Computed values

SCAN+rVV10 gives NbRe2S3Se3 (P3m1) (remark: doubtful: it includes the strain energy of another functional's geometry) a formation energy of -0.5 eV/atom. HSE06 predicts that cubic TaZn$_7$ (Fm$\bar{3}$m) (remark: doubtful: it includes the strain energy of another functional's geometry) has a formation energy of 0.0 eV/atom. PBEsol predicts that cubic Mg$_6$ZnAl (Pm$\bar{3}$) has a formation energy of 0.0 eV/atom. HSE06 gives cubic Li$_6$ZnCl$_8$ (Fm$\bar{3}$m) a formation energy of -1.8 eV/atom. r2SCAN+rVV10 predicts that monoclinic Ag$_2$CdSnSeS$_3$ (Cm) has a formation energy of -0.4 eV/atom. r2SCAN gives orthorhombic Ti$_4$C$_3$O (Cmmm) a formation energy of -1.5 eV/atom. SevenNet-l3i5 (machine-learned potential) gives Cu2ZnGeSe3Te (Cm) a formation energy of -0.3 eV/atom. MACE-MPA-0 (machine-learned potential) predicts that tetragonal La$_2$CrCo$_3$P$_4$ (P$\bar{4}$m2) has a formation energy of -0.9 eV/atom. r2SCAN+U gives trigonal KNaNpCl$_6$ (P$\bar{3}$1c) a formation energy of -2.2 eV/atom. r2SCAN+rVV10 gives orthorhombic SrGePN$_3$ (Pna2$_1$) a formation energy of -0.8 eV/atom. r2SCAN gives hexagonal LiCu$_2$Sn (P6$_3$/mmc) a formation energy of -0.2 eV/atom. r2SCAN+rVV10 gives monoclinic Cs$_2$Li$_3$I$_5$ (C2/m) a formation energy of -1.5 eV/atom.